At the HSE06+D3 level, C11H8BrN3O (P-1) (under 1 GPa pressure) shows a longest distance from Br to its first shell of neighbours of 1.882 Å and a change in volume of -7.171 %.